Within DFT (r2SCAN), the (10-11) face of Ti2TaB6 (P6/mmm, No. 191) is found to have an E_surf of 3.23 J/m^2.
The (10-10) face of BaMn2Bi2 (P-3m1, No. 164) was studied in DFT (r2SCAN), where its E_surf equals 0.55 J/m^2.
The (100) surface of monoclinic NiP2 (C2/c) (ending in P over Ni) was studied in DFT (r2SCAN), where its E_surf equals 0.95 J/m^2.
Within DFT (r2SCAN), the (100) surface of Al3O3(PO4) (C2) is found to have an E_surf of 0.96 J/m^2.
Within DFT (r2SCAN), the (102) face of Cd2OSe (I-42d, No. 122) (Cd-terminated, with Cd2O2Se2 beneath) is found to have an E_surf of 0.52 J/m^2.
Within DFT (r2SCAN), the (10-10) face of 4H-barium rhodate (terminated by half a plane of Ba2O2, with 2 O beneath) is found to have an E_surf of 0.93 J/m^2.
Within DFT (r2SCAN), the (0001) face of Sc3HfIrPt3BiSb3 (R3m, No. 160) (remark: may be polar) is found to have an E_surf of 1.52 J/m^2.
The (0001) face of Pd3AuSn2Sb6 (R-3, No. 148) (slab thickness = 11.3 Å) was studied in N12 (remark: doubtful: it includes the strain energy of another functional's geometry), where its E_surf equals 0.47 J/m^2.
Within DFT (r2SCAN), the (110) surface of SrMg2UN4 (Fmm2) is found to have an E_surf of 1.34 J/m^2.
The (10-11) surface of TiPdGe (P-62m) was studied in DFT (r2SCAN), where its E_surf equals 1.70 J/m^2.
Within DFT (r2SCAN), the (113) face of ordered W0.5Mo0.5 (Cmmm, No. 65) is found to have an E_surf of 3.42 J/m^2.
Within DFT (r2SCAN), the (001) face of LaNiPN (P4/nmm, No. 129) (N-terminated, with La beneath) is found to have an E_surf of 0.95 J/m^2.
Within DFT (r2SCAN), the (100) surface of Zr3Se (P42/n) (ending in Zr over Se) is found to have an E_surf of 1.64 J/m^2.
The (111) face of Mn4Co8Si3B (Pm-3m, No. 221) was studied in DFT (r2SCAN), where its E_surf equals 2.39 J/m^2.
The (100) surface of CrO(SeO4) (P-1) (ending in half a plane of O over Se, O, half a plane of O and O) was studied in DFT (r2SCAN), where its E_surf equals 0.39 J/m^2.
The (100) face of ZrTaSi (P4/nmm, No. 129) (slab thickness = 3.8 Å) was studied in PET-MAD-S 1.6 (machine-learned potential), where its E_surf equals 2.43 J/m^2.
Within DFT (PBEsol), the (100) surface of γ-Nb4N3 (I4/mmm) is found to have an E_surf of 1.86 J/m^2.
Within DFT (PBEsol), the (010) face of RuIrO4 (Cmmm, No. 65) (slab thickness = 9.5 Å) is found to have an E_surf of 1.52 J/m^2.
Within DFT (r2SCAN), the (10-1) surface of Sr3Mg7Ga4 (C2/m) is found to have an E_surf of 0.79 J/m^2.
The (110) surface of Ir5ZnGa4 (P4/mmm) was studied in DFT (r2SCAN), where its E_surf equals 1.60 J/m^2.
The (110) face of CdZnGe2As4 (I-4, No. 82) was studied in r2SCAN+rVV10, where its E_surf equals 0.76 J/m^2.
The (310) surface of Rb5Gd2Sc3O10 (Cmcm) was studied in r2SCAN+rVV10, where its E_surf equals 0.92 J/m^2.
Within PET-OMat-S (machine-learned potential), the (11-20) face of Ti4AlSiC2 (P-6m2, No. 187) (slab thickness = 7.6 Å) is found to have an E_surf of 2.25 J/m^2.
The (100) face of Rb2NaMnF6 (I4/mmm, No. 139) (slab thickness = 8.8 Å) was studied in HISS (remark: doubtful: it includes the strain energy of another functional's geometry), where its E_surf equals 0.40 J/m^2.